Simulation summary

Within r²SCAN, orthorhombic Nb2VRh (Ama2, orthorhombic) is found to have a free-carrier plasma energy without interband screening of 3.64 eV, a smallest principal Drude plasma energy ħω_p of 3.56 eV, a lowest plasmon energy of 10.50 eV, a LSPR quality factor −ε′/ε″ (λ = 633 nm) of 0.19, an αs (opaque sample) of 32 % and a VLT (10 nm film) of 11 %.
Within r2SCAN shifted to the HSE06 gap, trigonal CaZn2As2 (P-3m1, trigonal) is found to have a no(589 nm) of 3.76 and an index of refraction for c-polarized light (589 nm) of 3.74.